According to r2SCAN, Pt₃NiLa₄ [Pmm2] has a Ni–Pt nearest-neighbor distance of 2.89 Å and a La–Pt nearest-neighbor distance of 3.02 Å. At the r2SCAN+U level, CaU3Ti8O24 [P-1] shows a Ti–O nearest-neighbor distance of 1.81 Å, a U–O nearest-neighbor distance of 2.15 Å and a Ca–O nearest-neighbor distance of 2.30 Å. At the r2SCAN level, Sn₂Cu₂HfY [P-3m1] shows a Cu–Sn nearest-neighbor distance of 2.62 Å, a Hf–Cu nearest-neighbor distance of 2.82 Å and an Y–Sn nearest-neighbor distance of 3.14 Å. At the r2SCAN+rVV10 level, Ag₅AcRa₂S₆ [C2/m] shows an Ag–S nearest-neighbor distance of 2.41 Å, an Ac–S nearest-neighbor distance of 2.96 Å and a Ra–S nearest-neighbor distance of 3.28 Å. According to r2SCAN, Cu₂LaRbAs₂ [P-3m1] has a Cu–As nearest-neighbor distance of 2.45 Å, a La–As nearest-neighbor distance of 3.14 Å and a Rb–Cu nearest-neighbor distance of 3.60 Å. At the r2SCAN+U level, Ba₄La₄Cu₄O₁₈B₃ [Pmm2] shows a B–O nearest-neighbor distance of 1.37 Å, a Cu–O nearest-neighbor distance of 1.94 Å, a La–O nearest-neighbor distance of 2.40 Å and a Ba–O nearest-neighbor distance of 2.73 Å. At the r2SCAN level, Fe₅Se₄ [I4/m] shows a Fe–Fe nearest-neighbor distance of 2.45 Å and a Fe–Se nearest-neighbor distance of 2.49 Å. At the r2SCAN level, Hf₅B₆ [Cmmm] shows a B–B nearest-neighbor distance of 1.83 Å and a Hf–B nearest-neighbor distance of 2.48 Å. According to r2SCAN, Pd₄La₄Sr [I4/m] has a La–Pd nearest-neighbor distance of 2.94 Å and a Sr–Pd nearest-neighbor distance of 3.19 Å. According to r2SCAN, ZrCo6Si6 [P6/mmm] has a Co–Si nearest-neighbor distance of 2.33 Å, a Si–Si nearest-neighbor distance of 2.33 Å and a Zr–Si nearest-neighbor distance of 2.57 Å. At the r2SCAN level, CdNi₄Pu [F-43m] shows a Ni–Ni nearest-neighbor distance of 2.45 Å, a Ni–Cd nearest-neighbor distance of 2.90 Å and a Pu–Ni nearest-neighbor distance of 2.91 Å. At the r2SCAN level, CoSrGe₂ [Cmcm] shows a Co–Ge nearest-neighbor distance of 2.42 Å and a Sr–Ge nearest-neighbor distance of 3.16 Å. At the r2SCAN+rVV10 level, CdSrK₂P₂ [Pmc2₁] shows a Cd–P nearest-neighbor distance of 2.69 Å, a Sr–P nearest-neighbor distance of 3.04 Å and a K–P nearest-neighbor distance of 3.10 Å. According to r2SCAN, Zn₂CuSc [Fm-3m] has a Cu–Zn nearest-neighbor distance of 2.68 Å and a Sc–Zn nearest-neighbor distance of 2.68 Å. At the r2SCAN+rVV10 level, C₆H₁₈AsCl₂NSi₂ [P-1] shows a H–C nearest-neighbor distance of 1.09 Å, a N–Si nearest-neighbor distance of 1.78 Å, a N–As nearest-neighbor distance of 1.80 Å and an As–Cl nearest-neighbor distance of 2.24 Å. According to r2SCAN, FeNbB₂ [Pnma] has a B–B nearest-neighbor distance of 1.80 Å, a Fe–B nearest-neighbor distance of 2.07 Å and a Nb–B nearest-neighbor distance of 2.42 Å. According to r2SCAN, Al₃Au₂CuHf₃ [P-62m] has a Cu–Al nearest-neighbor distance of 2.57 Å, an Au–Al nearest-neighbor distance of 2.62 Å and a Hf–Cu nearest-neighbor distance of 2.75 Å. According to r2SCAN, NaScS2 [R-3m] has a Sc–S nearest-neighbor distance of 2.60 Å and a Na–S nearest-neighbor distance of 2.86 Å. According to r2SCAN, RbGeH₃ [P2₁/m] has a Ge–H nearest-neighbor distance of 1.59 Å and a Rb–H nearest-neighbor distance of 3.00 Å. At the r2SCAN level, beta-NaBH₄ [P4₂/nmc] shows a B–H nearest-neighbor distance of 1.22 Å and a Na–H nearest-neighbor distance of 2.42 Å. At the r2SCAN level, MnAu6In [C2/m] shows an Au–Au nearest-neighbor distance of 2.85 Å, a Mn–Au nearest-neighbor distance of 2.88 Å and an Au–In nearest-neighbor distance of 2.91 Å. At the r2SCAN+rVV10 level, Sn₄AsTe₃ [P4/mmm] shows a Sn–As nearest-neighbor distance of 2.84 Å and a Sn–Te nearest-neighbor distance of 3.08 Å. According to r2SCAN, Ag2Au4Sn3 [C2/m] has an Au–Sn nearest-neighbor distance of 2.74 Å and an Ag–Au nearest-neighbor distance of 2.86 Å. At the r2SCAN level, Sn₂GaInBa₃ [Imm2] shows an In–Ga nearest-neighbor distance of 2.61 Å, a Ga–Sn nearest-neighbor distance of 2.78 Å, an In–Sn nearest-neighbor distance of 2.89 Å, a Ba–Ga nearest-neighbor distance of 3.57 Å, a Ba–Sn nearest-neighbor distance of 3.63 Å and a Ba–In nearest-neighbor distance of 3.69 Å. According to r2SCAN, In₂AgY₂ [C2/m] has an Ag–In nearest-neighbor distance of 2.72 Å and an Y–In nearest-neighbor distance of 3.17 Å. At the r2SCAN level, BiPd₄SrAs₂ [P4/mmm] shows a Pd–As nearest-neighbor distance of 2.52 Å, a Pd–Bi nearest-neighbor distance of 2.78 Å and a Sr–Pd nearest-neighbor distance of 3.31 Å. According to r2SCAN, Sr₃Na₅ [P4/mmm] has a Na–Na nearest-neighbor distance of 3.63 Å, a Na–Sr nearest-neighbor distance of 3.99 Å and a Sr–Sr nearest-neighbor distance of 4.29 Å. According to r2SCAN, VW2Mn5B2 [P4/mbm] has a Mn–B nearest-neighbor distance of 2.07 Å, a V–Mn nearest-neighbor distance of 2.42 Å and a W–B nearest-neighbor distance of 2.46 Å. According to r2SCAN, Ba2CaAl [Imm2] has a Ca–Al nearest-neighbor distance of 3.16 Å and a Ba–Al nearest-neighbor distance of 3.51 Å. At the r2SCAN+rVV10 level, HfP₂Se₆ [Fdd2] shows a P–Se nearest-neighbor distance of 2.18 Å and a Hf–Se nearest-neighbor distance of 2.67 Å. At the r2SCAN level, Ga₂Ru₂La₃ [P2₁/m] shows a Ru–Ga nearest-neighbor distance of 2.58 Å, a La–Ru nearest-neighbor distance of 2.62 Å and a La–Ga nearest-neighbor distance of 3.08 Å. At the r2SCAN level, Ga₄Pd₅Y₂ [Fmmm] shows a Pd–Ga nearest-neighbor distance of 2.47 Å and an Y–Ga nearest-neighbor distance of 3.16 Å.